Calculated properties

With r²SCAN + SOC, we obtain for silver bismuth ditelluride in R3̄m, #166 (remark: The undoped crystal's own electrons and holes change the coefficient by 10 μV/K or more up to 10²⁰ per cm³ at 300 K, up to 10²⁰ at 600 K and up to 10²¹ at 900 K, and the second set's often at heavier doping and lower temperature too. Those values hang on the overlap, and on giving electrons and holes the same relaxation time. r2SCAN can close a real gap. HSE06 gives these bands a gap of 0.15 eV) an a-axis Seebeck coefficient αa (undoped, T = 300 K) of 28 μV K⁻¹, an a-axis Seebeck coefficient αa (undoped, T = 600 K) of 33 μV K⁻¹, an a-axis Seebeck coefficient αa (undoped, T = 900 K) of 26 μV K⁻¹, a Seebeck tensor component Scc at 300 K without doping of 5 μV K⁻¹, a Seebeck tensor component Scc at 600 K without doping of 6 μV K⁻¹ and a Seebeck tensor component Scc at 900 K without doping of 0 μV K⁻¹.
With r²SCAN+rVV10 with HSE06 band edges, we obtain for P6/mmm ScB2(0001) on R3m InSe(0001) (remark: this method failed a lab check: a barrier's change between two metals on one substrate) an electron Schottky barrier of 0.75 eV and a hole Schottky barrier of 0.38 eV.